Crystal & Space group & Functional & Energy offset between the first and second valence bands [eV] \\
\hline
orthorhombic Sn$_3$O$_4$ & Pbam & DFT (r2SCAN) & 0.00 \\
triclinic In$_2$(N$_2$H$_6$)F$_8$·2H$_2$O & P$\bar{1}$ & r2SCAN+rVV10 & 0.02 \\
orthorhombic PdF$_4$ & P2$_1$2$_1$2$_1$ & DFT (r2SCAN) & 0.00 \\
SrGeN2 & P21/c & DFT (r2SCAN) & 0.00 \\